Simulation summary

Task: estimate the r2SCAN + SOC result for Ca3Al2P4 (C2/c).
Answer: n$_i$(900 K) 4.6e+15 per cm³

Task: estimate the r2SCAN + SOC result for CuAuIn$_2$Se$_4$ (#121) (remark: The undoped crystal's own electrons and holes change the coefficient by 10 μV/K or more up to 10¹⁹ per cm³ at 300 K, up to 10²⁰ at 600 K and up to 10²⁰ at 900 K, and the second set's often at heavier doping and lower temperature too. Those values, of which some even have their sign reversed, hang on the gap, and on giving electrons and holes the same relaxation time. r2SCAN usually makes a gap too narrow. HSE06 gives these bands a gap of 0.22 eV).
Answer: n$_i$(300 K) 3.6e+18 per cm³, n$_i$(600 K) 1.2e+19 per cm³ and n$_i$(900 K) 2.6e+19 per cm³

Task: estimate the r2SCAN + SOC result for Hf$_3$N$_4$ (hafnium(IV) nitride) (#12) (remark: The undoped crystal's own electrons and holes change the coefficient by 10 μV/K or more up to 10¹⁸ per cm³ at 900 K, and the second set's often at heavier doping and lower temperature too. Those values hang on the gap, and on giving electrons and holes the same relaxation time. r2SCAN usually makes a gap too narrow. HSE06 gives these bands a gap of 1.88 eV).
Answer: n$_i$(900 K) 6.3e+16 per cm³

Q: What does HSE06 + SOC give for SrSnS$_3$ (#62)?
A: The n$_i$(900 K) is 1e+16 per cm³.

Task: estimate the HSE06 + SOC result for half-Heusler NbRuSb (#216).
Answer: n$_i$(600 K) 6.2e+15 per cm³ and n$_i$(900 K) 3.2e+17 per cm³

Q: What does r2SCAN + SOC give for Zn$_4$TeSe$_2$S (#121)?
A: The n$_i$(900 K) is 3.7e+14 per cm³.

Q: What does r2SCAN + SOC give for MgZn$_2$N$_2$ (#164) (remark: The undoped crystal's own electrons and holes change the coefficient by 10 μV/K or more up to 10¹⁸ per cm³ at 600 K and up to 10¹⁹ at 900 K, and the second set's often at heavier doping and lower temperature too. Those values, of which some even have their sign reversed, hang on the gap, and on giving electrons and holes the same relaxation time. r2SCAN usually makes a gap too narrow. HSE06 gives these bands a gap of 1.45 eV)?
A: The n$_i$(600 K) is 3.2e+16 per cm³ and the n$_i$(900 K) is 5.8e+17 per cm³.

Q: What does r2SCAN + SOC give for marcasite FeS2 (Pnnm) (remark: The undoped crystal's own electrons and holes change the coefficient by 10 μV/K or more up to 10¹⁸ per cm³ at 900 K, and the second set's often at heavier doping and lower temperature too. Those values hang on the gap, and on giving electrons and holes the same relaxation time. r2SCAN usually makes a gap too narrow. HSE06 gives these bands a gap of 2.23 eV)?
A: The n$_i$(600 K) is 1.4e+15 per cm³ and the n$_i$(900 K) is 2.6e+17 per cm³.

Q: What does r2SCAN + SOC give for GeAsTe$_3$ (#162) (remark: The undoped crystal's own electrons and holes change the coefficient by 10 μV/K or more up to 10¹⁹ per cm³ at 600 K and up to 10²⁰ at 900 K, and the second set's often at heavier doping and lower temperature too. Those values, of which some even have their sign reversed, hang on the gap, and on giving electrons and holes the same relaxation time. r2SCAN usually makes a gap too narrow. HSE06 gives these bands a gap of 0.53 eV)?
A: The n$_i$(300 K) is 1e+16 per cm³, the n$_i$(600 K) is 1.1e+18 per cm³ and the n$_i$(900 K) is 8e+18 per cm³.

Q: What does r2SCAN + SOC give for ThRh$_2$B$_2$C (#139) (remark: The undoped crystal's own electrons and holes change the coefficient by 10 μV/K or more up to 10²¹ per cm³ at 300 K, up to 10²¹ at 600 K and up to 10²¹ at 900 K, and the second set's often at heavier doping and lower temperature too. Those values, of which some even have their sign reversed, hang on the overlap, and on giving electrons and holes the same relaxation time. r2SCAN can close a real gap)?
A: The n$_i$(300 K) is 3.1e+21 per cm³, the n$_i$(600 K) is 3.1e+21 per cm³ and the n$_i$(900 K) is 3.1e+21 per cm³.

Q: What does HSE06 + SOC give for Pd2Sb (Cmc21)?
A: The n$_i$(300 K) is 1e+21 per cm³, the n$_i$(600 K) is 1.1e+21 per cm³ and the n$_i$(900 K) is 1.2e+21 per cm³.